1. P4/mmm TiAlN2(001) [rock salt (100)] on P63mc CdS(10-10): r²SCAN+rVV10 with HSE06 band edges (remark: this method failed a lab check: a barrier's change between two metals on one substrate) n-type Schottky barrier height 0.11 eV, p-type Schottky barrier height 2.08 eV
2. HfGe on InP(001): r²SCAN with HSE06 band edges (remark: this method failed its lab check) n-type Schottky barrier height 0.26 eV, p-type Schottky barrier height 1.07 eV